First-principles data

HSE06 hybrid DFT predicts that Au1 Ni2 Sn1 in I4/mmm, No. 139 has a density of states within about 0.4 eV of the Fermi energy of 0.352 states/eV per atom.
DFT (PBEsol) predicts that Al6 Cu1 Ru1 in Cmmm, No. 65 has a min. optical phonon freq. at Γ (imag. as negative) of 70.05 1/cm, an electron-phonon interaction constant lambda of 0.515 and a mean free path of electrons at room temperature of 7.786 nm.
r2SCAN meta-GGA predicts that Ba1 Ge2 La1 Zn2 in P-3m1, No. 164 has a main component Vzz of the EFG tensor at Ba of -6.36 ×10²¹ V/m², an EFG asymmetry (Ba) of 0.00, a size of the Ba NMR quadrupolar coupling CQ of 36.3 MHz, a highest Ba NQR frequency of 18.2 MHz, a main component Vzz of the EFG tensor at La of 2.59 ×10²¹ V/m² and an EFG asymmetry (La) of 0.00.
r²SCAN+rVV10 predicts that I4/mmm CaO2(001) on Fm-3m SrSe(100) has an ideal work of separation of 0.531 J/m², a shortest nearest-neighbor distance across the interface of 3.09 Å and a dipole potential step across the interface of -0.150 eV.
r2SCAN meta-GGA predicts that Sr3CaTc2N6 in P-3m1 has a hole effective mass in the ab plane of 2.1 mₑ and a hole effective mass along the c axis of 5.9 mₑ.
PET-OMAD-S (machine-learned potential) predicts that Mo2 P1 Si1 in P2_1/c, No. 14 (2/2 superlattice) has a volume of 14.4 Å³/atom.
r²SCAN+rVV10 gives F-43m BAs(110) on Pbcn BiVO4(010) an ideal work of separation of 0.981 J/m², a shortest nearest-neighbor distance across the interface of 1.43 Å and a dipole potential step across the interface of 0.272 eV.
HSE06 hybrid DFT gives S1 Sb2 Te2 in R-3m, No. 166 a calculated band gap of 0.46 eV.
r2SCAN meta-GGA gives AgAu6Ga in P4/mmm a Ga 4p orbital occupancy per atom of 2.4 and a barycentre of the filled part of the Ga 4p band referenced to the Fermi energy of -4.44 eV.
Measurements on Ta2O5 (phase not stated) find a formation enthalpy of -2047 kJ/mol (298 K). r²SCANh predicts that tantalum(V) oxide (Ta2O5) in Pmmn, No. 59 has a formation energy per atom of -3.09 eV/atom.
MACE-MPA-0 (machine-learned potential) predicts that Sr2ZnBN3 in P4/mmm has an elastic tensor component C44 of 0.98 GPa and a Poisson's ratio (Voigt–Reuss–Hill average) of 0.435.
r2SCAN meta-GGA predicts that Ag2 Be1 S4 Ti1 in I-42m, No. 121 (uniaxial strain ∥ [100]: -3%) has a calculated direct band gap of 1.341 eV.
r2SCAN meta-GGA predicts that Ga1 P1 S1 Zn1 in R3m, No. 160 has a powder SHG coefficient of 19.2 pm/V, a maximum SHG coefficient d for parallel pump and harmonic polarizations of 28.2 pm/V and a Miller's ratio of 0.079 pm/V.
r²SCAN+rVV10 shifted to the HSE06 gap gives Bi1 Cs2 Mg2 P1 in P4mm, No. 99 a calculated absorption threshold measured from the band-gap energy of 0.27 eV, a direct absorption edge (α = 10 μm⁻¹) of 2.65 eV, an absorption coefficient at 589 nm from direct transitions of 2.3 per μm and an ideal solar cell efficiency for a 0.5 μm thick absorber with direct absorption only of 24.4 %.
r²SCAN+U and HSE06 predicts that hexagonal CsNiF3 in P63/mmc has a maximum polar LO phonon wavenumber of 460 1/cm.
r2SCAN meta-GGA gives Co2 In5 Mg1 in P4_2/m, No. 84 a magnetic moment of 0.12 Bohr magnetons per atom.